LaFeN3 [#2] by hybrid DFT (HSE06) → high-frequency dielectric constant ε∞ 16.9, refractive index 4.11, optical anisotropy Δn 2.596, sub-gap reflectivity R 0.370, electronic polarizability 13.3 Å³ per formula unit
V3GeO8 [Immm] by DFT (PBEsol) → density of states N(E) averaged over approximately EF ± 0.4 eV 0.455 states/eV per atom, spin polarisation in the vicinity of the Fermi level 85.18 %, largest local spin magnetic moment μ_spin 1.156 Bohr magnetons
Ba5Cd2Sb4O2 [#12] by r2SCAN + spin-orbit coupling (remark: The undoped crystal's own electrons and holes change the coefficient by 10 μV/K or more up to 10¹⁸ per cm³ at 300 K, up to 10²⁰ at 600 K and up to 10²⁰ at 900 K, and the second set's often at heavier doping and lower temperature too. Those values, of which some even have their sign reversed, hang on the gap, and on giving electrons and holes the same relaxation time. r2SCAN usually makes a gap too narrow. HSE06 gives these bands a gap of 0.37 eV) → undoped electrical conductivity over relaxation time along the best-conducting direction at 300 K 0.33 ×10¹⁸ per Ω m s, undoped electrical conductivity over relaxation time along the best-conducting direction at 600 K 3.4 ×10¹⁸ per Ω m s, undoped electrical conductivity over relaxation time along the best-conducting direction at 900 K 9.1 ×10¹⁸ per Ω m s, σ/τ (no doping, second principal direction, T = 300 K) 0.040 ×10¹⁸ per Ω m s, σ/τ (no doping, second principal direction, T = 600 K) 0.41 ×10¹⁸ per Ω m s, σ/τ (no doping, second principal direction, T = 900 K) 1.2 ×10¹⁸ per Ω m s
beta-Sr2SiO4 [P21/c], interstitial O by r2SCAN with HSE06 band edges (remark: further charges may be stable) → charge-state transition level (+/0) referenced to the VBM 0.93 eV, charge-state transition level (+/0) under the CBM 5.41 eV, charge-state transition level (0/-) referenced to the VBM 2.82 eV, charge-state transition level (0/-) under the CBM 3.52 eV, charge-state transition level (-/2-) referenced to the VBM 2.94 eV, charge-state transition level (-/2-) under the CBM 3.40 eV
Mg2Ga9Sn [#123] by DFT (r2SCAN) → plasma energy 8.31 eV, root-mean-square Fermi velocity 11.6 ×10⁵ m/s, ρ·λ 8.71 ×10⁻¹⁶ Ω m², lowest Drude plasma frequency 7.74 eV, maximum plasma frequency 8.58 eV, electrical resistivity times electron mean free path (ρ·λ) for transport along the best axis 8.24 ×10⁻¹⁶ Ω m²
MnV2S4 [#12] by r2SCAN+rVV10 → theoretical density 3.96 g/cm^3, energy of cohesion 4.88 eV atom⁻¹
Cs5V2Cl12 [#2] by r2SCAN+U+rVV10 → Cs 5p orbital occupancy per atom 6.0, centre of gravity of the occupied Cs 5p states with respect to the Fermi energy -6.88 eV, V 3d orbital occupancy per atom 3.4, centre of gravity of the occupied V 3d states with respect to the Fermi energy -2.61 eV, Cl 3p orbital occupancy per atom 5.6, centre of gravity of the occupied Cl 3p states with respect to the Fermi energy -2.23 eV
α-MgAgSb, C_Sb center by r2SCAN with HSE06 band edges → charge-state transition level (0/-) referenced to the VBM 0.00 eV, charge-state transition level (0/-) under the CBM 0.29 eV
InHfTaO6 [#163] by DFT (r2SCAN) → atomic volume 12 Å3/atom
Lu4Hf3O12 [#2], negative charge carriers (e⁻) by HSE06 + spin-orbit coupling → S at carrier concentration 1e+18 cm⁻³ and T = 600 K -628 μV/K, S at carrier concentration 1e+19 cm⁻³ and T = 600 K -431 μV/K, S at carrier concentration 1e+20 cm⁻³ and T = 600 K -248 μV/K, S at carrier concentration 1e+21 cm⁻³ and T = 600 K -97 μV/K
ordered Hf0.875Ti0.125O2 [#1] by hybrid DFT (HSE06) → calculated Eg (with SOC) 4.74 eV
TiSnO4 [#113] by r2SCAN+rVV10 → theoretical density 5.71 g/cm^3, energy of cohesion 5.92 eV atom⁻¹
Pt3Se4Te2 [#156] by DFT (LDA) → density of states N(E) averaged over approximately EF ± 0.2 eV 0.336 states/eV per atom
In5Ge [#65] by DFT (r2SCAN) → DOS at EF 0.44 per eV per atom
Ru2VGe [Fm-3m] by DFT (r2SCAN) → R(450 nm) 58 %, R(550 nm) 58 %, R(633 nm) 55 %, R(650 nm) 54 %
Tl2SiCl6 [Fm-3m] by DFT (LDA) → lowest zone-centre optic mode frequency (negative when imaginary) 37.50 cm-1